BaTeSe2 (No. 6) was studied in r2SCAN+rVV10, where its mass density equals 5.60 g/cm3.

Within r2SCAN+rVV10, Cr2RuS5 (No. 14) is found to have a mass density of 4.71 g/cm3, a formation energy ΔE_cp relative to the most competing phases of 92 meV/atom and an atomization energy per atom of 4.54 eV/atom.

ordered CdSe0.5S0.5 (No. 115) (4:4 superlattice) was studied in DFT-r2SCAN, where its mass density equals 5.152 g/cm3, its average nearest-neighbor distance equals 2.595 Å, its lattice parameter a equals 4.252 Å, its unit-cell edge length c equals 23.95 Å, its average distance from S to its 4 nearest neighbors equals 2.556 Å and its average distance from Se to its 4 nearest neighbors equals 2.646 Å.

GaBrCl (No. 12) was studied in rev-vdW-DF2, where its mass density equals 3.44 g/cm3 and its formation energy ΔE_cp relative to the most competing phases equals 38 meV/atom.

Se0.68Si0.32 glass was studied in r2SCAN+rVV10 (remark: a learned potential made the glass), where its ρ equals 3.269 g/cm3, its tensile modulus equals 12.469 GPa, its CN_avg equals 2.640, its average bond distance equals 2.293 Å and its formation energy per atom equals -0.377 eV/atom.

Cd4ZnGaN2 (No. 187) was studied in DFT-r2SCAN, where its mass density equals 7.462 g/cm3, its average nearest-neighbor distance equals 2.472 Å, its lattice parameter a equals 3.418 Å, its unit-cell edge length c equals 13.47 Å and its mean distance between the cadmium site and the 3 closest atoms equals 2.334 Å.

cristobalite-like germanium diselenide (No. 122) was studied in r2SCAN+rVV10, where its mass density equals 4.73 g/cm3, its formation energy ΔE_cp relative to the most competing phases equals -34 meV/atom and its atomization energy per atom equals 3.46 eV/atom. Experiment gives GeSe2 (amorphous) a density of 4.22 g/cm³. Experiment gives GeSe2 (phase not stated) a cohesive energy of 3.14 eV per atom (heats of formation).

MgMnO3 (No. 148) was studied in DFT-r2SCAN, where its mass density equals 4.39 g/cm3, its formation energy ΔE_cp relative to the most competing phases equals -6 meV/atom and its atomization energy per atom equals 5.15 eV/atom.